Simulation summary

SnMgSe2 [P63mc]; rVV10; lowest zone-center optical phonon frequency (negative if imaginary) 22.86 cm-1
ordered In0.5Ga0.5As0.5Sb0.5 [Pmm2], -3% axial strain in the [100] direction; DFT-r2SCAN; lowest zone-center optical phonon frequency (negative if imaginary) 33.66 cm-1
ZrHfPt [P4/nmm]; PET-OMat-S (machine-learned potential); lowest zone-center optical phonon frequency (negative if imaginary) 66.54 cm-1
Sc2InN [R-3m]; DFT-HSE06; lowest zone-center optical phonon frequency (negative if imaginary) 101.4 cm-1
Y3Sc2InN6 [P3m1]; DFT-r2SCAN; lowest zone-center optical phonon frequency (negative if imaginary) 76.78 cm-1
ordered HgS0.5Se0.25Te0.25 [C2/m]; PET-OMat-S (machine-learned potential); lowest zone-center optical phonon frequency (negative if imaginary) -105.4 cm-1
R-Nb2O5 [C2/m]; DFT-PBEsol; lowest zone-center optical phonon frequency (negative if imaginary) 118.7 cm-1; orientationally averaged electronic relative permittivity ε_r,∞ 5.249; zero-frequency electronic refractive index (directional average) 2.291 [measured: Nb2O5 (B, C2/c): refractive index 2.64 (at 632.8 nm)]
TaAg2Al5 [I4/mmm]; DFT-HSE06; lowest zone-center optical phonon frequency (negative if imaginary) 81.87 cm-1